{"compound": "BaRuB2O6", "space_group": "R-3c", "method": "r2SCAN", "me* [m₀]": 4.90}
{"compound": "GaCu12Si3", "space_group": "P4/mmm", "method": "r2SCAN", "volume [Å3/atom]": 12}
{"compound": "Rh2HfMg", "space_group": "Fm-3m", "method": "r2SCAN", "Mg phonon band center [cm⁻¹]": 289, "Hf phonon band center [cm⁻¹]": 126, "Rh phonon band center [cm⁻¹]": 156}
{"compound": "Dy3WO9B", "space_group": "P63", "system": "at 600 K", "method": "r2SCAN", "force from third-order IFCs as % of that from second-order IFCs at classical thermal displacements": 20, "percentage of the inverse lifetime of heat-carrying phonons due to four-phonon collisions": 11, "percentage contribution of tunneling to thermal conductivity": 37}
{"compound": "AuMg2Sr", "space_group": "Cmcm", "system": "K_Sr, 1 in 8", "method": "r2SCAN+SOC", "remark": "doubtful: it includes the strain energy of another functional's geometry", "substitution energy E_sub [eV]": 1.2}
{"compound": "La2NiCoO6", "space_group": "R-3", "method": "r2SCAN+U", "site-resolved magnetic moment (Ni) [μ_B]": 1.54, "site-resolved magnetic moment (Co) [μ_B]": 1.44}
{"compound": "PdIr2V2", "space_group": "P4/mbm", "method": "r2SCAN", "ρλ along the worst axis [×10⁻¹⁶ Ω m²]": 19.7}
{"compound": "barium bromate (Ba(BrO3)2)", "space_group": "C2/c", "method": "r2SCAN", "shear elastic modulus [GPa]": 15.4, "Young modulus [GPa]": 37.3, "Poisson ratio": 0.21, "density ρ [g cm⁻³]": 3.99, "bulk modulus B [GPa]": 17.6, "universal anisotropy index (5G_V/GR + KV/KR − 6)": 3.3}
{"compound": "Cu3Mg2TaO6", "space_group": "C2/m", "system": "(010) surface", "method": "r2SCAN", "surface energy σ [J/m2]": 0.9}
{"compound": "SnAgCu", "space_group": "Immm", "method": "r2SCAN", "EFG Vzz (Cu) [×10²¹ V/m²]": -1.77, "Cu quadrupolar asymmetry parameter ηQ": 0.45, "Cu quadrupolar coupling magnitude [MHz]": 9.40, "highest zero-field quadrupole resonance frequency of the Cu nuclei [MHz]": 4.86, "EFG Vzz (Ag) [×10²¹ V/m²]": 1.91, "Ag quadrupolar asymmetry parameter ηQ": 0.27}
{"compound": "a-Al25Hf12.5O62.5", "system": "Nb_Al", "method": "HSE06", "remark": "this method missed its lab check; a learned potential made the glass; only 3 of 6 sites gave a value; often inside a band", "trap level σ over sites (vertical transition 0 → -1, energies from Ev) [eV]": 0.22}
{"compound": "TiMnN2", "space_group": "P4/mmm", "system": "partner: MgO(001), face: (0 0 1)", "method": "a learned potential, on a structure that it relaxed and DFT didn't", "MLIP work of adhesion to MgO(001) (MLIP-relaxed structure, no DFT relaxation) [J/m2]": 2.10, "Wad/W_coh with MgO(001) (MLIP energies and geometry, not DFT-relaxed)": 0.89}
{"compound": "zinc telluride (ZnTe)", "system": "W_i", "method": "HSE06", "zero-phonon line for electron capture in charge state +2 [eV]": 1.42, "E_rel (e⁻ capture at q = +2) [eV]": 0.16, "average phonon energy ⟨ħω⟩ for electron trapping at a defect of charge +2 [meV]": 19, "lower bound on the Huang–Rhys factor S for electron capture in charge state +2": 8.4, "classical electron capture barrier for charge state +2 [eV]": 2.46, "luminescence peak if a centre of charge +2 captures an electron radiatively [eV]": 1.26}
{"compound": "Al6RhSi2", "space_group": "P-62m", "method": "r2SCAN", "EFG Vzz (Rh) [×10²¹ V/m²]": 7.64, "Rh quadrupolar asymmetry parameter ηQ": 0.00, "EFG Vzz (Si) [×10²¹ V/m²]": 1.32, "Si quadrupolar asymmetry parameter ηQ": 0.00}
{"compound": "WTa2B6", "space_group": "R-3m", "method": "r2SCAN", "density ρ [g cm⁻³]": 12.45, "average nearest-neighbor distance [angstrom]": 1.957, "unit-cell edge length a [angstrom]": 5.300, "lattice parameter c [angstrom]": 10.04, "mean interatomic distance between tantalum and its 12 nearest neighbouring atoms [angstrom]": 2.437, "mean interatomic distance between tungsten and its 12 nearest neighbouring atoms [angstrom]": 2.428}
{"compound": "ZnGa2Te3S", "space_group": "P1", "method": "r2SCAN and r2SCAN+rVV10", "refractive index for light polarized at θ = 54° from z and φ = −52° from x": 2.803, "refractive index for light polarized at θ = 80° from z and φ = 46° from x": 2.897, "refractive index for light polarized at θ = 38° from z and φ = 149° from x": 2.947}